Computed values

| Compound | Space group | System | Method | Result |
|---|---|---|---|---|
| InHg$_2$CuTe$_4$ | Cm, monoclinic | - | N12 | lowest ω$_{opt}$(Γ) (< 0 if imaginary) 22.82 cm^-1 |
| TaSi | Pnma | -0.5% uniaxial strain along [001] | SevenNet-0 (machine-learned potential) | lowest ω$_{opt}$(Γ) (< 0 if imaginary) 45.98 cm^-1 |
| CsClF$_6$ | R$\bar{3}$, rhombohedral | +1.6% (0001) biaxial strain | PBEsol | lowest ω$_{opt}$(Γ) (< 0 if imaginary) 31.33 cm^-1; orientationally averaged electronic relative permittivity ε$_r$,∞ 2.377; long-wavelength index of refraction (isotropic average) 1.542; double refraction (n$_e$ − n$_o$) 0.029 |
| NaLi3B2F10 | C2/m | - | PBEsol | lowest ω$_{opt}$(Γ) (< 0 if imaginary) -72.45 cm^-1 |
| C$_5$H$_4$N$_2$O$_3$S$_2$ | P$\bar{1}$, triclinic | - | rVV10 | lowest ω$_{opt}$(Γ) (< 0 if imaginary) 62.15 cm^-1 |
| Ti3TaGe2 | P-3m1 | - | PET-MAD-S 1.6 (machine-learned potential) | lowest ω$_{opt}$(Γ) (< 0 if imaginary) 129.1 cm^-1 |
| CdSe | R3m, rhombohedral | under uniaxial strain of -3% in the [1$\bar{1}$00] direction, other dimensions fixed | HSE06 | lowest ω$_{opt}$(Γ) (< 0 if imaginary) 23.97 cm^-1 |
| Bi$_2$NbHf$_3$P$_2$ | P3m1, trigonal | - | PET-OMAD-S (machine-learned potential) | lowest ω$_{opt}$(Γ) (< 0 if imaginary) 68.09 cm^-1 |
| MnCu$_4$Se$_4$ | I$\bar{4}$2m, tetragonal | at 16 gigapascals | PBEsol | lowest ω$_{opt}$(Γ) (< 0 if imaginary) 35.24 cm^-1 |
| Al$_4$Ag | R$\bar{3}$m, rhombohedral | under uniaxial strain of +2% in the [11$\bar{2}$0] direction, other dimensions fixed | r2SCAN | lowest ω$_{opt}$(Γ) (< 0 if imaginary) 72.97 cm^-1 |
| SnS$_2$ | R$\bar{3}$m, rhombohedral | - | rVV10 | lowest ω$_{opt}$(Γ) (< 0 if imaginary) 24.89 cm^-1 |
| ordered BaSrTiTe$_{3.5}$Se$_{0.5}$ | P1, triclinic | at 4 gigapascals | PBEsol | lowest ω$_{opt}$(Γ) (< 0 if imaginary) 29.54 cm^-1 |
| Ru$_2$MoTi$_3$ | Cmmm, orthorhombic | - | PET-OMAD-S (machine-learned potential) | lowest ω$_{opt}$(Γ) (< 0 if imaginary) 134.5 cm^-1 |
| As$_2$S$_3$ | Pnma, orthorhombic | lattice parameters set to Sb$_2$S$_3$ values | rVV10 | lowest ω$_{opt}$(Γ) (< 0 if imaginary) -91.53 cm^-1 |
| MgBe5S2Te4 | P3m1 | - | PBEsol | lowest ω$_{opt}$(Γ) (< 0 if imaginary) 28.00 cm^-1 |
| orthorhombic Bi$_2$S$_3$ | - | +0.75% (100) biaxial strain | MACE-MPA-0+D3(BJ) (machine-learned potential) | lowest ω$_{opt}$(Γ) (< 0 if imaginary) 14.61 cm^-1 |
| LaSeO3Cl | P21/m | - | r2SCAN+D4 | lowest ω$_{opt}$(Γ) (< 0 if imaginary) 35.14 cm^-1; orientationally averaged electronic relative permittivity ε$_r$,∞ 2.890; long-wavelength index of refraction (isotropic average) 1.700 |
| WC-type TaN | - | - | PBEsol | lowest ω$_{opt}$(Γ) (< 0 if imaginary) 532.5 cm^-1 |
| GaLi$_3$ | Fm$\bar{3}$m, cubic | under biaxial strain of -3.6% in the (110) plane, other dimensions fixed | PET-OMat-S (machine-learned potential) | lowest ω$_{opt}$(Γ) (< 0 if imaginary) 213.5 cm^-1 |
| BiY$_6$O$_{12}$ | R$\bar{3}$, rhombohedral | uniaxial strain ε = -0.8% along [0001] | PBEsol | lowest ω$_{opt}$(Γ) (< 0 if imaginary) 125.2 cm^-1 |
| chalcopyrite GaCuS$_2$ | I$\bar{4}$2d, tetragonal | -1.5% (001) biaxial strain | r2SCAN | lowest ω$_{opt}$(Γ) (< 0 if imaginary) 84.90 cm^-1 |
| BaCu2Al | R-3m | - | r2SCAN | lowest ω$_{opt}$(Γ) (< 0 if imaginary) 54.85 cm^-1 |
| BeO | Pm$\bar{3}$n, cubic | at 5 gigapascals | Tersoff (force field) | lowest ω$_{opt}$(Γ) (< 0 if imaginary) 178.4 cm^-1 |
| W$_5$Ti$_3$ | C2, monoclinic | - | SevenNet-l3i5 (machine-learned potential) | lowest ω$_{opt}$(Γ) (< 0 if imaginary) 94.63 cm^-1 |
| V$_2$Ca$_2$O$_7$ | C2/m, monoclinic | - | r2SCAN | lowest ω$_{opt}$(Γ) (< 0 if imaginary) 119.4 cm^-1; lattice thermal conductivity at 300 K, averaged over x, y and z 3.908 W/mK; lattice thermal conductivity (κ$_{xx}$ + κ$_{yy}$ + κ$_{zz}$)/3 at 300 K with one isotope per element 3.917 W/mK |
| Ti$_2$SiC | P4/mmm, tetragonal | uniaxial strain ε = -0.5% along [100] | PBEsol | lowest ω$_{opt}$(Γ) (< 0 if imaginary) 58.26 cm^-1 |
| SnHfTi$_2$ | Cmcm, orthorhombic | - | PBEsol | lowest ω$_{opt}$(Γ) (< 0 if imaginary) 97.13 cm^-1; dimensionless electron–phonon coupling λ$_{el}$-ph 0.317; mean free path of electrons at 300 K 4.489 nm |
| Al8PAs7 | R3m | - | PET-OMat-S (machine-learned potential) | lowest ω$_{opt}$(Γ) (< 0 if imaginary) 37.04 cm^-1; lattice thermal conductivity at 300 K, averaged over x, y and z 48.11 W/mK; κ$_{lat}$ ⊥ c at 300 K 53.90 W/mK; lattice contribution to the c-axis thermal conductivity at 300 K 36.54 W/mK; lattice thermal conductivity (κ$_{xx}$ + κ$_{yy}$ + κ$_{zz}$)/3 at 300 K with one isotope per element 48.11 W/mK |
| SnP$_2$ | Pa$\bar{3}$, cubic | - | PBEsol | lowest ω$_{opt}$(Γ) (< 0 if imaginary) 60.32 cm^-1 |
| Cu$_2$Ba | P6/mmm, hexagonal | - | HSEsol | lowest ω$_{opt}$(Γ) (< 0 if imaginary) 100.1 cm^-1 |
| Nb$_4$N$_5$ | I4/m, tetragonal | +1.6% (001) biaxial strain | PET-MAD-S 1.6 (machine-learned potential) | lowest ω$_{opt}$(Γ) (< 0 if imaginary) 102.2 cm^-1 |
| Hf2TiS6 | P-3m1 | +1% biaxial strain in the (0001) plane | r2SCAN+D3(BJ) | lowest ω$_{opt}$(Γ) (< 0 if imaginary) 20.29 cm^-1 |